Calculated properties

ZnPt<sub>2</sub>Sc<sub>3</sub> (P-3m1, no. 164) was studied in r²SCAN, where its calculated electronic band gap E<sub>g</sub> with SOC included equals 0.00 eV.
Within r²SCAN, NaPb2RhO6 (R3) is found to have a calculated electronic band gap E<sub>g</sub> with SOC included of 0.00 eV.
Within r²SCAN, Sn<sub>2</sub>AuY<sub>2</sub> (C2/m, no. 12) is found to have a calculated electronic band gap E<sub>g</sub> with SOC included of 0.00 eV.
Sr9Sb3N2 (P-3m1) was studied in r2SCAN+rVV10, where its calculated electronic band gap E<sub>g</sub> with SOC included equals 0.00 eV.
Within r²SCAN, PdIrMg<sub>4</sub>La<sub>2</sub> (Amm2, no. 38) is found to have a calculated electronic band gap E<sub>g</sub> with SOC included of 0.00 eV.
Within r²SCAN, Sc2Pt3Al (R-3m) is found to have a calculated electronic band gap E<sub>g</sub> with SOC included of 0.00 eV.
Within derived from HSE06 and from r2SCAN's bands fitted to HSE06's (with spin-orbit coupling), WZ AlAs (temperature: 300, bands: hse06, carriers: holes, doping: 19) is found to have a calculated electronic band gap E<sub>g</sub> with SOC included of 2.29 eV. In experiments on AlAs (zinc blende, F-43m), the band gap is 2.2 eV (300 K).
Li4Eu3Bi4 (Immm) was studied in r2SCAN+rVV10, where its calculated electronic band gap E<sub>g</sub> with SOC included equals 0.00 eV.
Au<sub>3</sub>Sb (Pm-3m, no. 221) was studied in HSE, where its calculated electronic band gap E<sub>g</sub> with SOC included equals 0.00 eV.
Mn<sub>5</sub>V<sub>4</sub>Ta (P4/mmm, no. 123) was studied in r²SCAN, where its calculated electronic band gap E<sub>g</sub> with SOC included equals 0.00 eV.
Within r²SCAN, InPt<sub>3</sub>Sr<sub>2</sub>Ge<sub>4</sub> (P-4m2, no. 115) is found to have a calculated electronic band gap E<sub>g</sub> with SOC included of 0.00 eV.
La2AuGa7 (P4mm) was studied in r²SCAN, where its calculated electronic band gap E<sub>g</sub> with SOC included equals 0.00 eV.
Pu<sub>4</sub>PaO<sub>10</sub> (I4/m, no. 87) was studied in r2SCAN+U, where its calculated electronic band gap E<sub>g</sub> with SOC included equals 0.00 eV.
Within r²SCAN, Al<sub>2</sub>Pt<sub>2</sub>MgSr (P-3m1, no. 164) is found to have a calculated electronic band gap E<sub>g</sub> with SOC included of 0.00 eV.
Within HSE, SbTeSe<sub>3</sub> (P2<sub>1</sub>/m, no. 11) is found to have a calculated electronic band gap E<sub>g</sub> with SOC included of 0.00 eV.
Within r²SCAN, Zn<sub>2</sub>Rh<sub>2</sub>W (Cmmm, no. 65) is found to have a calculated electronic band gap E<sub>g</sub> with SOC included of 0.00 eV.
Within r2SCAN+rVV10, HgEuCsSe<sub>3</sub> (Cmcm, no. 63) is found to have a calculated electronic band gap E<sub>g</sub> with SOC included of 0.00 eV.
Nb<sub>3</sub>LaO<sub>9</sub> (C2/m, no. 12) was studied in HSE, where its calculated electronic band gap E<sub>g</sub> with SOC included equals 3.24 eV. In experiments on Nb3LaO9 (perovskite), the band gap is 3.22 eV.
Within r2SCAN+U, CeHg2In3Cl6 (C2/m) is found to have a calculated electronic band gap E<sub>g</sub> with SOC included of 0.08 eV.
CuRb<sub>2</sub>Fr<sub>2</sub>O<sub>2</sub> (C2/m, no. 12) was studied in r2SCAN+rVV10, where its calculated electronic band gap E<sub>g</sub> with SOC included equals 0.00 eV.
Within HSE, a random solid solution of NbV<sub>0.75</sub>P<sub>0.25</sub>O<sub>5</sub> (Pnma, no. 62) is found to have a calculated electronic band gap E<sub>g</sub> with SOC included of 3.53 eV, a calculated smallest valence-to-conduction band separation at the same k-point of 3.56 eV and a calculated bowing constant of the band gap of -0.78 eV.
Tl<sub>3</sub>Lu<sub>5</sub> (P6<sub>3</sub>/mcm, no. 193) was studied in r²SCAN, where its calculated electronic band gap E<sub>g</sub> with SOC included equals 0.00 eV.
Within r2SCAN+rVV10, CaRaAs<sub>2</sub> (P-6m2, no. 187) is found to have a calculated electronic band gap E<sub>g</sub> with SOC included of 0.00 eV.
Bi<sub>2</sub>In<sub>2</sub>Ca (P6<sub>3</sub>/mmc, no. 194) was studied in r2SCAN+rVV10, where its calculated electronic band gap E<sub>g</sub> with SOC included equals 0.00 eV.